DFT results

formula & space group & case & theory & remark & result \\
\hline
melt-quenched amorphous 48.3Ta$_{2}$O$_{5}$–21.2La$_{2}$O$_{3}$–30.5HfO$_{2}$ (mol%) & - & - & r²SCAN+rVV10 & a learned potential made the glass & mass density (ρ) 7.626 g/cm3; E-modulus 86.0 GPa; mean number of nearest neighbours around a cation 6.27; average bond distance 2.162 Å; formation energy relative to the pure elements -3.35 eV/atom \\
langbeinite-type K$_{2}$Mg$_{2}$Be$_{3}$F$_{12}$ & - & - & r²SCAN & - & calculated density 2.65 g/cm3 \\
Y$_{3}$TaO$_{7}$ & C222$_{1}$, orthorhombic & - & r²SCAN & - & calculated density 6.35 g/cm3; energy above the convex hull of competing phases -12 meV/atom; cohesive energy per atom 7.37 eV/atom \\
Sc$_{2}$BN$_{3}$ & C2/m, monoclinic & - & r²SCAN & - & calculated density 3.648 g/cm3; mean NN distance 1.752 Å; a-axis length 10.45 Å; b 2.893 Å; lattice parameter c 9.299 Å; lattice angle β of the conventional cell 112.4 ° \\
Ba3MgTe2S3 & Imm2 & - & r²SCAN+rVV10 & - & calculated density 4.51 g/cm3; energy above the convex hull of competing phases 146 meV/atom; cohesive energy per atom 4.32 eV/atom \\
Sr$_{3}$MnNb$_{2}$O$_{9}$ & P$\bar{3}$m1, trigonal & - & r²SCAN+U & - & calculated density 5.40 g/cm3 \\
InIrS$_{3}$ & C2/m, monoclinic & without spin polarization & r²SCAN+rVV10 & - & calculated density 6.75 g/cm3; cohesive energy per atom 4.45 eV/atom \\
Pt$_{2}$NiAuAl$_{6}$ & P3m1, trigonal & - & r²SCAN & - & calculated density 8.569 g/cm3; mean NN distance 2.492 Å; a-axis length 4.192 Å; lattice parameter c 10.28 Å; mean distance between the gold site and the 11 closest atoms 2.708 Å \\
C$_{4}$Te$_{6}$ & P2$_{1}$/c, monoclinic & - & rVV10 & - & calculated density 4.913 g/cm3; mean NN distance 1.936 Å; a-axis length 6.885 Å; b 7.234 Å; lattice parameter c 11.39 Å; lattice angle β of the conventional cell 104.2 ° \\
amorphous Hf57Al24Mg19 oxide & - & - & r²SCAN+rVV10 & a learned potential made the glass & mass density (ρ) 7.27 g/cm3 \\
La$_{13}$Ti$_{10}$OsO$_{42}$ & R3, rhombohedral & - & r²SCAN+U & - & calculated density 6.38 g/cm3; energy above the convex hull of competing phases 29 meV/atom \\
Na2AgAuO4 & P2/m & - & r²SCAN & - & calculated density 6.58 g/cm3; energy above the convex hull of competing phases 17 meV/atom; cohesive energy per atom 3.31 eV/atom \\